Calculated properties

amorphous P0.8Ta0.2O2.5 on GaN was studied in r²SCAN with hybrid band edges (remark: a learned potential made the glass), where its valence band discontinuity ΔEv (positive if higher in GaN) equals 0.861 eV.
MgZnS2 [Pmc21] was studied in r2SCAN, where its average phonon frequency of the Mg atoms equals 264 1/cm, its average phonon frequency of the Zn atoms equals 145 1/cm and its average phonon frequency of the S atoms equals 255 1/cm.
Within PET-OMat-S (machine-learned potential), CsScS2 [R-3m] is found to have a ΔEf of -1.69 eV atom⁻¹.
Within r2SCAN, NiAgBi2(10-10) surface [P-3m1] (11.1 Å film) is found to have a WF of 4.14 eV.
Li2CdZnF6 [R3] was studied in r2SCAN, where its electron band mass equals 0.55 m₀.
Within r²SCAN+rVV10, Pd5InAs [P4/mmm] is found to have a bulk elastic modulus of 170 GPa.
C16H18Cl2N2O10Pd [P-1] was studied in r²SCAN+rVV10, where its ΔE_hull equals 190 meV atom⁻¹, its atomization energy per atom equals 4.82 eV atom⁻¹ and its crystal density equals 1.91 g/cc.
Ba2NiWO6 [Fm-3m] was studied in r²SCAN+U, where its splitting between the top valence band and the next same-spin band equals 0.00 eV.